Calculated properties

| Crystal | Space group | Method | Result |
|---|---|---|---|
| La6P3OS2 | #12 | r2SCAN+rVV10 | O 2p electron count per atom (filled states) 4.9; occupied O 2p band center relative to the Fermi level -4.31 eV; S 3p electron count per atom (filled states) 4.5; occupied S 3p band center relative to the Fermi level -4.47 eV |
| La2HfFe9 intermetallic | #166 | r²SCAN | La 5d electron count per atom (filled states) 2.9; occupied La 5d band center relative to the Fermi level -2.32 eV; La 4f electron count per atom (filled states) 0.2; occupied La 4f band center relative to the Fermi level -1.61 eV; Hf 5d electron count per atom (filled states) 3.0; occupied Hf 5d band center relative to the Fermi level -2.44 eV |
| Zn2Si2AsP3 | C2 | r²SCAN | Zn 3d electron count per atom (filled states) 10; occupied Zn 3d band centre relative to the VBM -6.85 eV; Si 3p electron count per atom (filled states) 2.4; As 4s electron count per atom (filled states) 1.6; occupied As 4s band centre relative to the VBM -10.86 eV; As 4p electron count per atom (filled states) 4.0 |
| C10H10BrF6N2P | P21/c | r2SCAN+rVV10 | C 2p electron count per atom (filled states) 2.9; occupied C 2p band centre relative to the VBM -4.31 eV; H 1s electron count per atom (filled states) 0.7; occupied H 1s band centre relative to the VBM -5.31 eV; P 3p electron count per atom (filled states) 0.8; occupied P 3p band centre relative to the VBM -7.12 eV |
| C21H14INO2S | #2 | r2SCAN+rVV10 | C 2p electron count per atom (filled states) 2.8; occupied C 2p band centre relative to the VBM -4.73 eV; H 1s electron count per atom (filled states) 0.7; occupied H 1s band centre relative to the VBM -5.73 eV; O 2p electron count per atom (filled states) 4.8; occupied O 2p band centre relative to the VBM -3.95 eV |
| MnVSbO6 | #60 | r2SCAN+U | Mn 3d electron count per atom (filled states) 5.1; occupied Mn 3d band centre relative to the VBM -2.67 eV; V 3d electron count per atom (filled states) 2.9; occupied V 3d band centre relative to the VBM -4.58 eV; Sb 5s electron count per atom (filled states) 0.7; occupied Sb 5s band centre relative to the VBM -9.67 eV |
| Ti6CoGa2 | P-62m | r²SCAN | Ti 3d electron count per atom (filled states) 2.9; occupied Ti 3d band center relative to the Fermi level -1.26 eV; Co 3d electron count per atom (filled states) 7.9; occupied Co 3d band center relative to the Fermi level -2.28 eV; Ga 4s electron count per atom (filled states) 1.2; occupied Ga 4s band center relative to the Fermi level -6.45 eV |
| AgNiScF6 (silver nickel scandium fluoride) | #163 | r2SCAN+U | Ag 4d electron count per atom (filled states) 10; occupied Ag 4d band centre relative to the VBM -0.55 eV; Ni 3d electron count per atom (filled states) 8.1; occupied Ni 3d band centre relative to the VBM -2.99 eV; Sc 3d electron count per atom (filled states) 1.0; occupied Sc 3d band centre relative to the VBM -4.92 eV |